| Crystal | Space group | Method | Result |
|---|---|---|---|
| AlIrTa | #107 | DFT-r2SCAN | wavelength (dip in reflectance) 490 nm; reflectance (dip in reflectance) 43 % |
| Y₆As₅ | #12 | r2SCAN+rVV10 | volume 26.0 Å³ per atom |